First-principles data

- hexagonal Zr$_{2}$V$_{3}$Os intermetallic in P6$_{3}$/mmc, hexagonal: r2SCAN meta-GGA net moment 0.00 μB per formula unit